formula & space group & system & functional & electronic specific heat coefficient C$_{el}$/T [mJ/(mol K²)] & experiment \\
\hline
beta-MnB & - & biaxial ε$_∥$ = +1.5%, (010) plane & PBEsol+DMFT & 19.424 & unstrained MnB (Pnma): Sommerfeld coefficient 5.48 mJ/(mol K²) \\
TaW$_2$MoP$_4$ (tantalum tungsten molybdenum phosphide) & Pmm2, No. 25 & - & PBEsol+DMFT & 9.424 & - \\